First-principles data

When ScMo3 (Immm) is calculated with DFT-r2SCAN, the convex hull distance ΔE_hull is 95 meV per atom, the cohesive energy Ec is 5.13 eV per atom, the density of states at the Fermi energy is 0.95 per eV per atom, the band-structure Sommerfeld coefficient γ_band is 8.92 mJ/(mol K²) and the density ρ is 8.31 g cm⁻³.
When Sr2Ca3Mg4 (P-3m1) is calculated with DFT-r2SCAN, the convex hull distance ΔE_hull is 63 meV per atom, the cohesive energy Ec is 1.88 eV per atom, the density of states at the Fermi energy is 0.91 per eV per atom, the band-structure Sommerfeld coefficient γ_band is 19.26 mJ/(mol K²) and the density ρ is 2.05 g cm⁻³.
We ran DFT-r2SCAN on Cu2Zn7Ga2 (C2/m) and found that its convex hull distance ΔE_hull is 72 meV per atom, its cohesive energy Ec is 2.15 eV per atom, its density of states at the Fermi energy is 0.26 per eV per atom, its band-structure Sommerfeld coefficient γ_band is 6.6 mJ/(mol K²) and its density ρ is 7.64 g cm⁻³.
When PtVMoS6 (Cm) (at 1 GPa) is calculated with PBEsol+DMFT, the Sommerfeld parameter γ is 8.172 mJ/(mol K²).
We ran DFT-PBEsol on SrMg2Zr3N6 (C2/m) and found that its linear CTE α_avg (300 K) is 11.09 ppm/°C, its Grüneisen parameter at 300 K is 2.163, its Cp (300 K) is 246.1 J/(mol K) and its third-law entropy at 298.15 K is 241.6 J/(mol K).
When YPa4S5 (I4/m) is calculated with DFT-r2SCAN, the convex hull distance ΔE_hull is 6 meV per atom, the cohesive energy Ec is 6.27 eV per atom, the density of states at the Fermi energy is 1.38 per eV per atom, the band-structure Sommerfeld coefficient γ_band is 32.4 mJ/(mol K²), the density ρ is 9.32 g cm⁻³ and the ΔHf (incl. SOC) is -1.852 eV per atom.
When ordered Hf0.5Zr0.5TiN (Pm) is calculated with PBEsol+DMFT, the Sommerfeld parameter γ is 4.011 mJ/(mol K²).
When LiYUS4 (Imma) is calculated with r²SCAN+rVV10, the convex hull distance ΔE_hull is 51 meV per atom, the cohesive energy Ec is 5.41 eV per atom, the density of states at the Fermi energy is 0.10 per eV per atom, the band-structure Sommerfeld coefficient γ_band is 1.61 mJ/(mol K²), the density ρ is 4.38 g cm⁻³ and the ΔHf (incl. SOC) is -1.943 eV per atom.